Simulation summary

1. bilayer Ta2PdS6: r2SCAN+rVV10 (remark: this method failed a lab check: work of separation) work of separation W_sep 0.339 J m-2